At the MACE-MPA-0 (machine-learned potential) level, Sn2SrCaTi4O12 (I4/mmm, no. 139) shows a cell volume V of 491.7 Å³ and a number of formula units Z of 2.
At the r2SCAN+D3(BJ) level, HfTi2Se6 (P-31c, no. 163) shows a cell volume V of 412.7 Å³ and a number of formula units Z of 2.
According to r²SCAN, Cd4Bi5 (R-3m, no. 166) has a cell volume V (hexagonal axes, 27 atoms) of 778.7 Å³.
According to HSE06+D3, HgCd2Te3 (Imm2, no. 44) has a cell volume V of 401.5 Å³ and a number of atoms in the cell of 12.
At the HSE level, LiYCu4 (F-43m, no. 216) shows a cell volume V of 370.9 Å³ and a number of atoms in the cell of 24.
According to GGA-PBEsol, Cu6Br2FI3 (P31m, no. 157) has a cell volume V of 270.1 Å³ and a number of formula units Z of 1.
At the SevenNet-0 (machine-learned potential) level, VTaSi4 (C2/m, no. 12) shows a cell volume V of 166.7 Å³ and a number of formula units Z of 2.
At the r2SCAN+rVV10 level, Cs2CeTb2Se6 (C2/m) shows a cell volume V of 766.5 Å³ and a number of atoms in the cell of 22.
At the r²SCAN level, RbYS2 (R-3m, no. 166) shows a cell volume V (hexagonal axes) of 328.7 Å³, a number of atoms in the cell of 12 and a volume per atom of 27.39 Å³.
According to r²SCAN, MgTaN2 (R-3m) has a cell volume V (hexagonal axes, 12 atoms) of 124.4 Å³.
According to GGA-PBE, KInSnS4 (P21/m) has a cell volume V (14 atoms) of 387.7 Å³.
At the r2SCAN-L level, NiAs-type AlP (P6_3/mmc, no. 194) shows a cell volume V (4 atoms) of 63.49 Å³.